Computed values

Within r2SCAN with spin–orbit coupling, holes in CsBF4 [Pnma] (remark: The holes are so heavy that they may hop rather than move in bands, which the calculation assumes) is found to have a thermopower at 300 K for a doping level of 1e+18 cm⁻³ of 834 μV K⁻¹, a thermopower at 300 K for a doping level of 1e+19 cm⁻³ of 635 μV K⁻¹, a thermopower at 300 K for a doping level of 1e+20 cm⁻³ of 437 μV K⁻¹ and a thermopower at 300 K for a doping level of 1e+21 cm⁻³ of 239 μV K⁻¹.

P-type transport in monoclinic Rb2Hg2PdBr8 [C2/m] was studied in r2SCAN with spin–orbit coupling (remark: The undoped crystal's own electrons and holes change the coefficient by 10 μV/K or more up to 10¹⁸ per cm³ at 900 K, and the second set's often at heavier doping and lower temperature too. Those values hang on the gap, and on giving electrons and holes the same relaxation time. r2SCAN usually makes a gap too narrow; The holes are so heavy that they may hop rather than move in bands, which the calculation assumes), where its thermopower at 300 K for a doping level of 1e+18 cm⁻³ equals 700 μV K⁻¹, its thermopower at 300 K for a doping level of 1e+19 cm⁻³ equals 502 μV K⁻¹, its thermopower at 300 K for a doping level of 1e+20 cm⁻³ equals 303 μV K⁻¹ and its thermopower at 300 K for a doping level of 1e+21 cm⁻³ equals 99 μV K⁻¹.

Within HSE06 with spin–orbit coupling, conduction-band electrons in monoclinic La4N2Te2S [C2/m] is found to have a thermopower at 300 K for a doping level of 1e+18 cm⁻³ of -540 μV K⁻¹, a thermopower at 300 K for a doping level of 1e+19 cm⁻³ of -343 μV K⁻¹, a thermopower at 300 K for a doping level of 1e+20 cm⁻³ of -151 μV K⁻¹ and a thermopower at 300 K for a doping level of 1e+21 cm⁻³ of -27 μV K⁻¹.

Within HSE06 with spin–orbit coupling, holes in Ga7AlSb8 [F-43m] is found to have a thermopower at 300 K for a doping level of 1e+18 cm⁻³ of 390 μV K⁻¹, a thermopower at 300 K for a doping level of 1e+19 cm⁻³ of 202 μV K⁻¹ and a thermopower at 300 K for a doping level of 1e+20 cm⁻³ of 68 μV K⁻¹.

Within HSE06 with spin–orbit coupling, holes in SrAl4O7 [Pmn21] (remark: The holes are so heavy that they may hop rather than move in bands, which the calculation assumes) is found to have a thermopower at 300 K for a doping level of 1e+18 cm⁻³ of 729 μV K⁻¹, a thermopower at 300 K for a doping level of 1e+19 cm⁻³ of 530 μV K⁻¹, a thermopower at 300 K for a doping level of 1e+20 cm⁻³ of 333 μV K⁻¹ and a thermopower at 300 K for a doping level of 1e+21 cm⁻³ of 141 μV K⁻¹.

Conduction-band electrons in orthorhombic BaSrMgAs2 [Cmc21] was studied in HSE06 with spin–orbit coupling, where its thermopower at 300 K for a doping level of 1e+18 cm⁻³ equals -390 μV K⁻¹, its thermopower at 300 K for a doping level of 1e+19 cm⁻³ equals -201 μV K⁻¹ and its thermopower at 300 K for a doping level of 1e+20 cm⁻³ equals -63 μV K⁻¹.

Within r2SCAN with spin–orbit coupling, conduction-band electrons in rhombohedral SnSb2Te4 [R-3m] (remark: The undoped crystal's own electrons and holes change the coefficient by 10 μV/K or more up to 10¹⁸ per cm³ at 300 K, up to 10¹⁹ at 600 K and up to 10²⁰ at 900 K, and the second set's often at heavier doping and lower temperature too. Those values, of which some even have their sign reversed, hang on the gap, and on giving electrons and holes the same relaxation time. r2SCAN usually makes a gap too narrow. HSE06 gives these bands a gap of 0.12 eV) is found to have a thermopower at 300 K for a doping level of 1e+19 cm⁻³ of -145 μV K⁻¹ and a thermopower at 300 K for a doping level of 1e+20 cm⁻³ of -53 μV K⁻¹.

P-type transport in monoclinic MgHgS2 [Cm] was studied in r2SCAN with spin–orbit coupling, where its thermopower at 300 K for a doping level of 1e+18 cm⁻³ equals 543 μV K⁻¹, its thermopower at 300 K for a doping level of 1e+19 cm⁻³ equals 346 μV K⁻¹, its thermopower at 300 K for a doping level of 1e+20 cm⁻³ equals 166 μV K⁻¹ and its thermopower at 300 K for a doping level of 1e+21 cm⁻³ equals 70 μV K⁻¹.